Calculations on NiGe (space group P2_13) (+2% uniaxial strain along [111], other dimensions held) with PET-MAD-S 1.6 (machine-learned potential) yield an E(ε) − E(0) of 2.159 meV per atom and an axial stress under uniaxial loading (tensile positive) of 2.695 GPa.